First-principles data

PET-OMat-S (machine-learned potential) run on orthorhombic intermetallic Ru3Ni (No. 47) finished: cell volume (Z = 1) = 52.45 Å³
PET-OMAD-S (machine-learned potential) run on β-gallia (No. 12) finished: cell volume = 211.5 Å³, number of formula units Z = 4
GGA-PBEsol run on monoclinic GeTi3O8 (No. 5) finished: cell volume (24 atoms) = 561.4 Å³, volume per atom = 23.39 Å³
MACE-MPA-0 (machine-learned potential) run on monoclinic In3Cu5O4 (indium copper oxide) (No. 6) finished: cell volume = 198.3 Å³, number of atoms in the cell = 12